[HSE06+D3] HHgCl3 in P-1, at 1.5 GPa: maximum first-shell Cl–neighbour separation r_max = 2.348 Å, volumetric strain = -13.78 %